ZnSc₄N₃ (P6₃/mmc); r2SCAN; shear modulus 75 GPa; Young's modulus 191 GPa
ReO3-type tungsten trioxide; HSE06@PBE; computed band gap 2.17 eV [lab value: WO3 (P21/c): band gap = 2.6 eV]
Pt₆CuGa (P4/mmm); r2SCAN; resistivity times mean free path along worst axis 7.15 ×10⁻¹⁶ Ω m²
Zr₈MgAl (P4/m); HSE06; elastic constant C33 104.6 GPa; elastic constant C44 60.75 GPa; Poisson's ratio (Hill average) 0.304; longitudinal speed of sound in a polycrystal 4.908 km/s; transverse speed of sound in a polycrystal 2.605 km/s; elastic Debye temperature 307.9 K